DFT results

[r2SCAN+rVV10] InSb2Se in R3m: average QTAIM atomic volume of In = 21.8 Å^3, average QTAIM atomic volume of Sb = 30.7 Å^3, average QTAIM atomic volume of Se = 31.1 Å^3
[r²SCAN] Cu6PaO8Cl in Fm-3m: energy above the ground-state hull = 0.0 meV per atom, E_coh = 4.83 eV per atom, D_calc = 6.40 g/cm³, SOC-corrected formation energy = -1.474 eV per atom
[r2SCAN+rVV10] monolayer BiOI on Ir(110): unrelaxed work of separation W_sep = 0.985 J/m², height of the monolayer above the substrate surface = 2.546 Å, contact work function = 4.987 eV
[r2SCAN with HSE06 band edges] YB12 on a Si(110) substrate (remark: this method failed its lab check): n-SBH = 0.65 eV, p-SBH = 0.47 eV